Crystal & Space group & Case & Theory & Remark & Formation energy [eV per atom] & experiment \\
\hline
Pd$_8$Ag$_2$Al & No. 12 & - & r2SCAN meta-GGA & - & -0.3 & - \\
Pd2HfIn & Fm-3m & - & vdW-DF3-opt2 & - & -0.7 & - \\
ilmenite-type MnSnO3 & R-3 & - & r2SCAN+U & - & -2.0 & - \\
CaPd$_5$In$_7$ & No. 44 & - & r2SCAN meta-GGA & - & -0.5 & - \\
Hf$_3$Ti$_2$GeB$_8$ & No. 187 & - & DFT (PBEsol) & - & -1.0 & - \\
Sc$_2$AsS & No. 141 & - & r2SCAN meta-GGA & - & -1.9 & - \\
ordered Cs$_{0.25}$Rb$_{0.75}$Cl & No. 65 & - & r2SCAN+rVV10 & - & -2.3 & - \\
inverse Heusler Fe$_2$CoSi & No. 216 & - & HSEsol & - & -0.3 & - \\
Sn$_{0.381}$Ge$_{0.619}$O$_2$ & No. 136 & random solid solution & r2SCAN meta-GGA & - & -1.8 & - \\
Ba$_2$BiAlS$_5$ & No. 36 & - & r2SCAN+rVV10 & - & -1.6 & - \\
ScZn$_2$Ge & No. 123 & - & r2SCAN meta-GGA & - & -0.4 & - \\
Li3CrO4Cl & P4/nmm & - & r2SCAN meta-GGA & - & -2.1 & - \\
MnCo$_2$Pt$_9$ & No. 123 & - & AM05 & doubtful: it includes the strain energy of another functional's geometry & -0.1 & - \\
aluminum telluride & No. 109 & - & r2SCAN+D3(BJ)-ATM+SOC & doubtful: it includes the strain energy of another functional's geometry & -0.5 & Al2Te3 (phase not stated): formation enthalpy -78 kcal/mol (298 K, combustion microbomb calorimetry) \\
Ba$_2$ZnAl & No. 160 & - & r2SCAN meta-GGA & - & -0.2 & - \\
Be4Sc2CO2N2 & I4/mmm & - & r2SCAN meta-GGA & - & -1.8 & - \\
MnPt14Sn & P4/mmm & - & DFT (PBEsol) & - & -0.2 & - \\
Mn$_5$O$_8$ & No. 12 & - & r2SCAN+U & - & -2.0 & - \\
TlAg2GaTe4 & I-4 & - & r2SCAN+rVV10 & - & -0.2 & - \\
YZn$_2$Al$_3$ & No. 12 & - & r2SCAN meta-GGA & - & -0.3 & - \\
K2ZrPoO6 & Fm-3m & - & DFT (PBEsol) & - & -2.0 & - \\
W6S3O & Amm2 & - & mBEEF & doubtful: it includes the strain energy of another functional's geometry & -0.1 & - \\
Zn2OSe & P4/nmm & - & DFT-LDA & doubtful: it includes the strain energy of another functional's geometry & -0.9 & - \\
BaMgAg$_2$Al$_2$ & No. 164 & - & PET-MAD-S 1.6 (machine-learned potential) & - & -0.3 & - \\
In$_4$Ga$_2$P$_3$As$_3$ & No. 156 & - & r2SCAN meta-GGA & - & -0.4 & - \\
B$_2$CTe & No. 122 & - & SCAN & doubtful: it includes the strain energy of another functional's geometry & 0.4 & - \\
Ca$_8$GaCr$_7$F$_{40}$ & No. 2 & - & r2SCAN+U & - & -3.5 & - \\
Cu6Sn5 & C2/c & - & revPBE+D3 & - & 0.0 & formation enthalpy -0.07293 eV/atom (η', 298 K) \\
Th$_5$AsSe$_4$ & No. 71 & - & DFT (PBEsol) & - & -1.6 & - \\
IrRh & No. 59 & - & MACE-MPA-0 (machine-learned potential) & - & 0.0 & - \\
CsGdZnTe$_3$ & No. 63 & - & RPBE & - & -1.1 & - \\
VRu & No. 65 & - & HSE06 hybrid DFT & - & -0.3 & - \\